{"formula": "NbNiSi", "sg": "Pnma", "xc": "r2SCAN+rVV10", "cell volume [Å³]": 159.7, "number of atoms in the cell": 12, "volume per atom [Å³]": 13.31}